First-principles data

[r2SCAN + spin-orbit coupling] monoclinic Ba₂BiTaO₆, mobile electrons: peak τ-scaled power factor σS²/τ at 300 K under the constraint abs(S) ≥ 100 μV K⁻¹ = 8.5 ×10¹⁰ W/(m K² s)
[r2SCAN + spin-orbit coupling] Ag₂SiSe₃ (P2₁/c), mobile holes (h⁺) (remark: The undoped crystal's own electrons and holes change the coefficient by 10 μV/K or more up to 10¹⁸ per cm³ at 900 K, and the second set's often at heavier doping and lower temperature too. Those values hang on the gap, and on giving electrons and holes the same relaxation time. r2SCAN usually makes a gap too narrow. HSE06 gives these bands a gap of 1.68 eV): peak τ-scaled power factor σS²/τ at 300 K = 9.8 ×10¹⁰ W/(m K² s), peak τ-scaled power factor σS²/τ at 600 K = 16 ×10¹⁰ W/(m K² s), peak τ-scaled power factor σS²/τ at 900 K = 17 ×10¹⁰ W/(m K² s)